- LuYAl2O6 in P-3m1: MACE-MPA-0+D3(BJ) (machine-learned potential) conventional cell volume 115.1 Å³, number of formula units Z 1, volume per atom 11.51 Å³
- trigonal C<sub>2</sub>NNb<sub>6</sub> in #149: DFT (PBE) cell volume (Z = 1) 126.7 Å³
- CsMn2P2 in I4/mmm: MACE-MPA-0 (machine-learned potential) unit cell volume 214.8 Å³, number of atoms in the cell 10
- monoclinic AsBGa<sub>2</sub>InP<sub>3</sub> in #8: HSEsol+SOC unit-cell volume (Z = 2) 308.8 Å³, volume per atom 19.30 Å³